Simulation summary

When NaSm2IrO6 (P21/c) is calculated with r²SCAN, the highest spin magnetic moment μ_spin in any atom-centred sphere with 4f moments left out is 0.84 μ_B and the E(best non-AM order) − E(best AM order) is -10 meV per magnetic atom.